Zn₃Cd₃SeTe₅ in P3m1 | LDA | volume of the conventional unit cell 349.3 Å³ | number of formula units Z 1
spinel zinc manganite | HSE06 | volume of the conventional unit cell (28 atoms) 302.7 Å³
Ta2O5 in Pbam | PBE | volume of the conventional unit cell 251.4 Å³ | number of atoms in the cell 14
KLiO in P4/nmm | HSE06 | volume of the conventional unit cell 79.26 Å³ | number of formula units Z 2 | volume per atom 13.21 Å³
Ni₅H₄ in R3̄m | r²SCAN | volume of the conventional unit cell (hexagonal axes) 180.9 Å³ | number of atoms in the cell 27
Pd(IO3)2 in Pbca | revPBE (remark: it relaxed far from the starting structure) | volume of the conventional unit cell (36 atoms) 746.6 Å³ | volume per atom 20.74 Å³
sodium thioarsenate in P4̄2₁c | PBE+D3(BJ) | volume of the conventional unit cell (16 atoms) 333.4 Å³
Heusler Cu₂NiSn | revPBE | volume of the conventional unit cell (16 atoms) 229.8 Å³
SrY₃Au₄Al₄ in Pm | r²SCAN | volume of the conventional unit cell (Z = 1) 257.4 Å³ | volume per atom 21.45 Å³
GaSiTe in R3̄m | r²SCAN+D4 | volume of the conventional unit cell (hexagonal axes, Z = 6) 481.1 Å³
HFeS2 in Cmcm | r²SCAN (remark: doubtful) | volume of the conventional unit cell (16 atoms) 216.9 Å³
ordered Sn₀.₁₂₅Ge₀.₈₇₅ in P3m1 | PBE | volume of the conventional unit cell (8 atoms) 203.4 Å³
Ba₂CuO₃ in C2/m | r²SCAN | volume of the conventional unit cell (12 atoms) 204.3 Å³
SrCu₃Si₄O₁₂ in Im3̄ | vdW-DF2 | volume of the conventional unit cell 371.0 Å³ | number of formula units Z 2
Y₂Cu₂O₅ in I4₁/amd | r²SCAN | volume of the conventional unit cell 483.1 Å³ | number of atoms in the cell 36 | volume per atom 13.42 Å³
Zn₂SnTe₄ in I4̄2m | LDA | volume of the conventional unit cell (14 atoms) 424.1 Å³